- BaO3Zn2 (#71), free holes: r2SCAN + spin-orbit coupling Seebeck coefficient at 300 K (doping 1e+18 per cm³) 627 μV/K, Seebeck coefficient at 300 K (doping 1e+19 per cm³) 429 μV/K, Seebeck coefficient at 300 K (doping 1e+20 per cm³) 235 μV/K, Seebeck coefficient at 300 K (doping 1e+21 per cm³) 68 μV/K